Calculated properties

PBEsol+D3(BJ) predicts that Li2MgCdAs2 (space group P-4m2) has a cell volume of 113.6 Å³, a number of formula units Z of 1 and a volume per atom of 18.93 Å³.

PET-OMAD-S (machine-learned potential) predicts that Al4SbPAs2 (space group Pm, no. 6) has a volume of the conventional unit cell (8 atoms) of 189.1 Å³.

rSCAN gives wurtzite lanthanum nitride (space group P63mc, no. 186) a cell volume (Z = 2) of 87.20 Å³ and a volume per atom of 21.80 Å³.

TM gives Ti2Ni6B (space group Fm-3m, no. 225) a unit-cell volume of 398.7 Å³, a number of atoms in the cell of 36 and a volume per atom of 11.08 Å³.

DFT-r2SCAN gives Au4PO4I (space group C2/m, no. 12) a volume of the conventional unit cell of 342.8 Å³ and a number of atoms in the cell of 20.

MS-PBEl predicts that Hf3AlN (space group Cmcm, no. 63) has a cell volume V of 331.5 Å³ and a number of atoms in the cell of 20.

r²SCAN+U predicts that CuZn3W4O16 (space group P2, no. 3) has a unit cell volume of 263.3 Å³ and a number of atoms in the cell of 24.

DFT-PBEsol gives Li5PO (space group P4/mmm, no. 123) a cell volume of 76.70 Å³ and a number of atoms in the cell of 7.

DFT-r2SCAN predicts that ZrSn2S6 (space group C2/m) has a conventional cell volume of 440.6 Å³ and a number of atoms in the cell of 18.

PET-OMat-S (machine-learned potential) predicts that NiAs-type nickel selenide has a volume of the conventional unit cell (Z = 2) of 61.57 Å³.

rigid-ion Morse (force field) gives BaCaTi2O6 (space group Cm, no. 8) (remark: doubtful) a volume of the conventional unit cell of 242.3 Å³ and a number of atoms in the cell of 20.

r²SCAN+rVV10 predicts that Sr4Te3Se (space group P2/c, no. 13) has a unit-cell volume of 565.6 Å³, a number of atoms in the cell of 16 and a volume per atom of 35.35 Å³.

WC predicts that VMo (space group Cmmm, no. 65) has a cell volume (Z = 2) of 56.60 Å³.

DFT-PBEsol gives Ge2STe (space group Cm) a unit cell volume (8 atoms) of 182.2 Å³.

DFT-HSE06 predicts that Rh8PdPt (space group P4/m, no. 83) has a volume of the unit cell (Z = 1) of 137.9 Å³.

PET-OMat-S (machine-learned potential) predicts that Nb2WPt (space group Immm, no. 71) has a cell volume V (Z = 2) of 136.7 Å³.

rigid-ion Morse (force field) gives calcium orthostannate (space group Pnma, no. 62) a volume of the unit cell of 429.8 Å³, a number of formula units Z of 4 and a volume per atom of 15.35 Å³.

AM05 gives RuPd2Bi3 (space group R-3c, no. 167) a cell volume V (hexagonal axes, Z = 6) of 784.5 Å³.

DFT-PBEsol predicts that Mg2Hg4Se3S3 (space group P1, no. 1) has a unit cell volume of 312.4 Å³ and a number of atoms in the cell of 12.

DFT-PBEsol predicts that W2Ru5Co (space group Amm2, no. 38) has a unit cell volume (16 atoms) of 215.6 Å³.

PET-MAD-S 1.6 (machine-learned potential) predicts that Hf3NbTi2C6 (space group C2/m, no. 12) has a unit cell volume (24 atoms) of 275.9 Å³ and a volume per atom of 11.49 Å³.

DFT-r2SCAN gives K2CaCdSb2 (space group P-4m2, no. 115) a volume of the unit cell (Z = 1) of 208.7 Å³.

DFT-PBEsol gives Li4BaCdTe4 (space group I-4m2) a unit cell volume (Z = 2) of 545.4 Å³ and a volume per atom of 27.27 Å³.

DFT-r2SCAN gives Cu2ZnGeTeSe3 (space group Cm, no. 8) a cell volume (Z = 2) of 369.3 Å³.